First-principles data

We ran EAM (force field) on Co3Ag2Al (C2/m) and found that its cell volume (Z = 2) is 169.9 Å³.

We ran LDA+SOC on La$_{2}$PtAu (No. 160) and found that its cell volume (hexagonal axes) is 322.1 Å³, its number of atoms in the cell is 12 and its volume per atom is 26.84 Å³.

We ran r2SCANh on BaNbO$_{2}$N (No. 26) and found that its cell volume (Z = 2) is 143.7 Å³.

We ran DFT (PBEsol) on Ca$_{2}$Sb$_{2}$O$_{7}$ (No. 2) and found that its cell volume (22 atoms) is 326.4 Å³.

When PrZn3WN5 (P63mc) is calculated with r2SCAN meta-GGA, the cell volume (20 atoms) is 303.4 Å³ and the volume per atom is 15.17 Å³.

When Cu$_{3}$Pb (No. 59) is calculated with DFT (PBEsol), the cell volume is 121.7 Å³ and the number of atoms in the cell is 8.

We ran r2SCAN+rVV10 on TlAlF$_{6}$ (No. 14) and found that its cell volume (Z = 2) is 203.4 Å³.

We ran EAM (force field) on AgAl$_{3}$ (No. 221) and found that its cell volume (4 atoms) is 66.79 Å³.

When LiGeNbO5 (Pnma) is calculated with r2SCAN+rVV10, the cell volume (Z = 4) is 387.8 Å³.

When Li$_{2}$MnSiSe$_{4}$ (No. 121) is calculated with HSE06 hybrid DFT, the cell volume (Z = 2) is 372.5 Å³ and the volume per atom is 23.28 Å³.

We ran DFT (PBEsol) on ScAgGa (Cmcm) and found that its cell volume (Z = 4) is 214.5 Å³ and its volume per atom is 17.88 Å³.

When Cd$_{2}$TiGeO$_{6}$ (No. 146) is calculated with MACE-MPA-0 (machine-learned potential), the cell volume (hexagonal axes) is 361.7 Å³ and the number of formula units Z is 3.